DFT results

| Compound | Symmetry | Method | Remark | Piezoelectric tensor component e15 [C/m2] | Piezoelectric tensor component e22 [C/m2] | Piezoelectric tensor component e31 [C/m2] | Piezoelectric tensor component e33 [C/m2] |
|---|---|---|---|---|---|---|---|
| AsO₃Sc | R3m | r2SCAN | signs depend on the cell's orientation | -0.64 | 0.43 | -0.48 | -0.31 |